First-principles data

Zn2Ge3O8 (P4332) by HSE06 hybrid DFT -> computed band gap 4.6 eV
Cu2MnCr3O8 (R-3m, rhombohedral) by HSE06 hybrid DFT -> computed band gap 0.0 eV
Au(110) (Fm-3m) on CaMg2N2(10-11) (P-3m1), lattice match 3 by r²SCAN+rVV10 -> shortest distance across 2.13 Å, interface dipole 2.44 eV
ErAgW2O8 (C2/m), at 600 K by r2SCAN meta-GGA -> frequency below which heat is carried (50%) 60 cm-1, frequency below which heat is carried (90%) 668 cm-1